HfZrTiZn (P4mm, #99) | r²SCAN | unit cell volume (4 atoms) 76.72 Å³
MgZnHf2O6 (R3, #146) | r2SCAN+rVV10 | unit cell volume (hexagonal axes) 341.9 Å³ | number of atoms in the cell 30 | volume per atom 11.40 Å³
Co2MnSn (Fm-3m, #225) | DFT-LDA | unit cell volume (16 atoms) 198.7 Å³ | volume per atom 12.42 Å³
vanadium dioxide (VO2) (I41/amd, #141) | GGA-PBE | unit cell volume 131.7 Å³ | number of atoms in the cell 12
Mg2ZnS3 (P-3m1) | SCAN+rVV10 | unit cell volume (Z = 1) 101.3 Å³
Na2LiCa6N3Se3 (C2/m, #12) | r²SCAN | unit cell volume 596.6 Å³ | number of formula units Z 2
Cu16Ga15OsSe24S8 (P1, #1) | r²SCAN | unit cell volume (Z = 1) 1338 Å³ | volume per atom 20.91 Å³
Ca6In2O (Fm-3m, #225) | GGA-PBEsol | unit cell volume (36 atoms) 957.9 Å³ | volume per atom 26.61 Å³
Pb3ZrTi2O9 (P4/mmm, #123) | MACE-MPA-0 (machine-learned potential) | unit cell volume (15 atoms) 201.0 Å³
Ga5Al3N4P4 (R3m, #160) | SevenNet-0 (machine-learned potential) | unit cell volume (hexagonal axes) 750.5 Å³ | number of atoms in the cell 48
InGaAs2 (Cmmm, #65) | GGA-PBEsol | unit cell volume 428.8 Å³ | number of formula units Z 4
RbSr2AsI2 (P-6m2, #187) | PET-OMAD-S (machine-learned potential) | unit cell volume (Z = 1) 227.7 Å³
Hf2NiPtCu2Al2 (P-4m2) | r²SCAN | unit cell volume 119.2 Å³ | number of atoms in the cell 8 | volume per atom 14.90 Å³
GaAlNBi (P3m1, #156) | GGA-PBEsol | unit cell volume (Z = 1) 76.19 Å³ | volume per atom 19.05 Å³
Na3Eu2BiS6 (C2/m, #12) | PET-OMat-S (machine-learned potential) | unit cell volume 582.4 Å³ | number of atoms in the cell 24
La2InAl2Sn (Imm2, #44) | r²SCAN | unit cell volume 327.7 Å³ | number of atoms in the cell 12
Na3Sr2UTe6 (C2/m, #12) | r2SCAN+rVV10 | unit cell volume 805.0 Å³ | number of atoms in the cell 24 | volume per atom 33.54 Å³
TeSe5 (C2, #5) | r2SCAN+rVV10 | unit cell volume 334.9 Å³ | number of formula units Z 2
Ti3Rh (P4/mmm) | GGA-PBE | unit cell volume 63.76 Å³ | number of atoms in the cell 4 | volume per atom 15.94 Å³
In3BP4 (Amm2) | PET-MAD-S 1.6 (machine-learned potential) | unit cell volume 348.4 Å³ | number of atoms in the cell 16
sodium bismuthate(V) (NaBiO3) (R-3c, #167) | r²SCAN | unit cell volume (hexagonal axes) 395.6 Å³ | number of atoms in the cell 30
AuAlGeSe4 (I-4) | mBEEF | unit cell volume (Z = 2) 354.8 Å³
C14 zirconium dialuminide | revTPSS | unit cell volume 209.1 Å³ | number of formula units Z 4
NbVS4 (Pmma, #51) | r2SCAN+rVV10 | unit cell volume 223.9 Å³ | number of atoms in the cell 12
Li2LaFe4As4 (I4/mmm, #139) | r²SCAN | unit cell volume 378.4 Å³ | number of atoms in the cell 22 | volume per atom 17.20 Å³
hafnium orthosilicate (HfSiO4) (P21/c, #14) | SevenNet-l3i5 (machine-learned potential) | unit cell volume (Z = 2) 121.8 Å³
Sc5Hf3O8 (R-3m, #166) | SevenNet-l3i5 (machine-learned potential) | unit cell volume (hexagonal axes, 48 atoms) 550.0 Å³ | volume per atom 11.46 Å³
BaSrTl2I6 (R3, #146) | r²SCAN | unit cell volume (hexagonal axes) 1508 Å³ | number of atoms in the cell 30 | volume per atom 50.27 Å³
YPt5AlGa (Fmm2, #42) | r²SCAN | unit cell volume 508.6 Å³ | number of atoms in the cell 32
CdFeF6 (P-1, #2) | r2SCAN+U | unit cell volume (Z = 1) 107.4 Å³ | volume per atom 13.42 Å³
BaSr2Al4O9 (R-3m, #166) | MACE-MPA-0+D3(BJ) (machine-learned potential) | unit cell volume (hexagonal axes, Z = 3) 543.4 Å³
Sc5Te3 (P63/mcm, #193) | r2SCAN+rVV10 | unit cell volume (Z = 2) 360.5 Å³ | volume per atom 22.53 Å³